First-principles data

V10Ge3Si3 in Fmm2 by DFT (r2SCAN) -> mean V Bader volume 10.9 Å³, mean Ge Bader volume 17.2 Å³, mean Si Bader volume 17.7 Å³
Ba$_4$Zn$_3$Bi$_8$ in P$\bar{4}$m2 by r2SCAN+rVV10 -> mean Ba Bader volume 28.8 Å³, mean Zn Bader volume 18.5 Å³, mean Bi Bader volume 41.1 Å³
W$_4$MoO$_{12}$ in P1 by r2SCAN+U -> mean W Bader volume 10.2 Å³, mean Mo Bader volume 10.6 Å³, mean O Bader volume 13.2 Å³
C$_{22}$H$_{30}$O$_4$S$_2$Si$_2$ in P$\bar{1}$ by r2SCAN+rVV10 -> mean H Bader volume 6.5 Å³, mean Si Bader volume 4.5 Å³, mean C Bader volume 13.0 Å³, mean O Bader volume 18.2 Å³, mean S Bader volume 6.9 Å³
MnZrTaO$_6$ in P4$_2$nm by r2SCAN+U -> mean Mn Bader volume 7.9 Å³, mean Zr Bader volume 10.1 Å³, mean Ta Bader volume 9.1 Å³, mean O Bader volume 13.1 Å³
Sm-type yttrium in R$\bar{3}$m by DFT (r2SCAN) -> mean Y Bader volume 32.8 Å³
RbZnIBr$_2$ in P2$_1$/m by r2SCAN+rVV10 -> mean Rb Bader volume 30.4 Å³, mean Zn Bader volume 14.0 Å³, mean I Bader volume 56.9 Å³, mean Br Bader volume 38.0 Å³
Au$_8$Zn$_3$In$_2$ in Cmmm by DFT (r2SCAN) -> mean Au Bader volume 22.1 Å³, mean Zn Bader volume 11.5 Å³, mean In Bader volume 18.9 Å³
Pd$_3$Ag$_2$Sb$_2$ in R$\bar{3}$m by DFT (r2SCAN) -> mean Pd Bader volume 17.0 Å³, mean Ag Bader volume 18.0 Å³, mean Sb Bader volume 20.4 Å³
HgZnS$_2$ in Pmc2$_1$ by DFT (r2SCAN) -> mean Hg Bader volume 24.4 Å³, mean Zn Bader volume 13.4 Å³, mean S Bader volume 26.2 Å³
PdThTe$_2$ in P3m1 by r2SCAN+rVV10 -> mean Pd Bader volume 21.1 Å³, mean Th Bader volume 23.3 Å³, mean Te Bader volume 42.4 Å³
LiSrPuCl$_6$ in P$\bar{3}$1c by r2SCAN+U -> mean Li Bader volume 3.8 Å³, mean Sr Bader volume 19.4 Å³, mean Pu Bader volume 20.5 Å³, mean Cl Bader volume 34.5 Å³
YZnSi in P6$_3$/mmc by DFT (r2SCAN) -> mean Y Bader volume 16.1 Å³, mean Zn Bader volume 18.4 Å³, mean Si Bader volume 24.2 Å³
RbSrFeBr$_5$ in C2/c by r2SCAN+U+rVV10 -> mean Rb Bader volume 30.2 Å³, mean Sr Bader volume 19.5 Å³, mean Fe Bader volume 14.9 Å³, mean Br Bader volume 44.4 Å³
CaMgAg$_4$In$_2$ in R$\bar{3}$m by DFT (r2SCAN) -> mean Ca Bader volume 13.3 Å³, mean Mg Bader volume 6.4 Å³, mean Ag Bader volume 24.1 Å³, mean In Bader volume 22.9 Å³
Nb$_2$As in Pmma by DFT (r2SCAN) -> mean Nb Bader volume 16.0 Å³, mean As Bader volume 19.4 Å³
Cu$_2$ZrSe$_3$ in C2/m by DFT (r2SCAN) -> mean Cu Bader volume 14.0 Å³, mean Zr Bader volume 13.6 Å³, mean Se Bader volume 28.6 Å³
Mg$_{30}$NiCoO$_{32}$ in P4/mmm by r2SCAN+U -> mean Mg Bader volume 4.4 Å³, mean Ni Bader volume 8.7 Å³, mean Co Bader volume 8.9 Å³, mean O Bader volume 13.9 Å³
Tl$_3$HCl$_4$ in Pmn2$_1$ by r2SCAN+rVV10 -> mean Tl Bader volume 30.5 Å³, mean H Bader volume 2.7 Å³, mean Cl Bader volume 30.5 Å³
Sc$_4$SeS$_3$ in Pm$\bar{3}$m by DFT (r2SCAN) -> mean Sc Bader volume 11.0 Å³, mean Se Bader volume 27.0 Å³, mean S Bader volume 25.4 Å³
C$_{17}$H$_{15}$NO$_4$ in P$\bar{1}$ by r2SCAN+rVV10 -> mean C Bader volume 9.4 Å³, mean H Bader volume 6.3 Å³, mean O Bader volume 15.2 Å³, mean N Bader volume 12.9 Å³
CuNb$_2$Te$_4$ in C2/m by DFT (r2SCAN) -> mean Cu Bader volume 13.9 Å³, mean Nb Bader volume 16.0 Å³, mean Te Bader volume 30.4 Å³
Ca$_5$Au$_{12}$Al$_2$ in C2/m by DFT (r2SCAN) -> mean Ca Bader volume 13.5 Å³, mean Au Bader volume 26.1 Å³, mean Al Bader volume 7.7 Å³
ZrMnRh$_2$ in Fm$\bar{3}$m by DFT (r2SCAN) -> mean Zr Bader volume 12.4 Å³, mean Mn Bader volume 11.8 Å³, mean Rh Bader volume 19.7 Å³